DFT results

When PdNbO₄ in P2₁/c, No. 14 is calculated with PET-OMat, harmonic, at constant volume, on a structure that the potential relaxed and DFT didn't, the MLIP harmonic C_V(298 K) is 115.8 J/(mol K).